Formula  Space group  Method  Result
rock-salt NaCl  Fm-3m  vdW-DF-C09  unit cell volume 176.6 Å³; number of atoms in the cell 8
rhombohedral K<sub>2</sub>Br<sub>3</sub>  R-3c  PET-OMat-S (machine-learned potential)  cell volume (hexagonal axes) 1204 Å³; number of formula units Z 6
orthorhombic Sn<sub>7</sub>ZnO<sub>8</sub>  Pmm2  PBE+D3(BJ)  unit cell volume 279.0 Å³; number of formula units Z 1; volume per atom 17.44 Å³
tetragonal tetrapalladium sulfide  P-42<sub>1</sub>c  DFT (r2SCAN)  unit cell volume 148.9 Å³; number of formula units Z 2
tetragonal La<sub>2</sub>MgO<sub>4</sub>  P4<sub>2</sub>/ncm  DFT (r2SCAN)  cell volume 385.6 Å³; number of formula units Z 4; volume per atom 13.77 Å³
monoclinic Gd<sub>2</sub>RuSi<sub>2</sub>  C2/m  DFT (r2SCAN)  unit cell volume 403.8 Å³; number of formula units Z 4
cubic YSn<sub>3</sub>  -  DFT (r2SCAN)  cell volume V 103.5 Å³; number of formula units Z 1; volume per atom 25.88 Å³
RbF·2H2O  I4/mcm  r2SCAN+rVV10  unit cell volume (32 atoms) 334.7 Å³; volume per atom 10.46 Å³
rhombohedral Ru<sub>3</sub>Rh  R-3m  DFT (r2SCAN)  unit-cell volume (hexagonal axes) 163.1 Å³; number of formula units Z 3
tetragonal Ti<sub>2</sub>Au<sub>2</sub>AlGa  P-4m2  DFT (PBEsol)  unit cell volume (6 atoms) 109.4 Å³
orthorhombic Ta<sub>3</sub>VSe<sub>10</sub>  Amm2  DFT (r2SCAN)  unit cell volume 897.9 Å³; number of atoms in the cell 28
TiAu2Zn2  Cmcm  DFT (r2SCAN)  cell volume V (20 atoms) 317.0 Å³; volume per atom 15.85 Å³
Ti2NbMo5  I4/mmm  DFT (PBEsol)  volume of the conventional unit cell (Z = 2) 248.0 Å³; volume per atom 15.50 Å³
W2N  Pmmn  SevenNet-0 (machine-learned potential)  cell volume (6 atoms) 73.99 Å³
tetragonal PdPtAgGa  I4/mmm  DFT (PBEsol)  unit cell volume (16 atoms) 239.4 Å³
orthorhombic Sn<sub>2</sub>OIF  Cmme  r2SCAN+rVV10  unit cell volume (Z = 4) 435.8 Å³
cubic copper  Fm-3m  PBEsol, at 300 K with vibrations, on the crystal relaxed again in that  unit cell volume (4 atoms) 45.92 Å³
orthorhombic CdZrZnSn  Pmmm  r2SCAN+D3(BJ)-ATM  volume of the unit cell 78.30 Å³; number of formula units Z 1
trigonal Zn<sub>5</sub>HgS<sub>6</sub>  P3m1  PET-OMat-S (machine-learned potential)  unit cell volume 254.7 Å³; number of atoms in the cell 12
WC-type niobium mononitride  -  DFT-LDA  unit cell volume 20.98 Å³; number of atoms in the cell 2; volume per atom 10.49 Å³
tetragonal cesium lead iodide dibromide  P4/mmm  r2SCAN+rVV10  unit cell volume (5 atoms) 217.7 Å³; volume per atom 43.54 Å³
triclinic UNi<sub>2</sub>P<sub>2</sub>O<sub>10</sub>  P-1  hybrid DFT (HSE06)  volume of the unit cell 188.0 Å³; number of atoms in the cell 15; volume per atom 12.53 Å³
L12 HfRh<sub>3</sub>  -  r2SCAN0  conventional cell volume 58.84 Å³; number of formula units Z 1
tetragonal zinc tin antimonide  I-42d  HISS  volume of the unit cell 497.8 Å³; number of atoms in the cell 16